Simulation summary

Mo₃.₇₅V₁.₂₅Si₃ (I4/mcm), random solid solution
functional: DFT-r2SCAN
formation energy: -0.47 eV/atom